Ta2NiS4 [P-3m1]; r2SCAN+rVV10; interlayer slip barrier per unit area: 1.81 meV Å⁻²; sliding barrier ΔE_slide (larger value if there are two inequivalent gaps): 1.81 meV Å⁻²
Ta2Nb11Te26 [C2/c]; r2SCAN+D4; interlayer slip barrier per unit area: 0.43 meV Å⁻²; sliding barrier ΔE_slide (larger value if there are two inequivalent gaps): 0.43 meV Å⁻²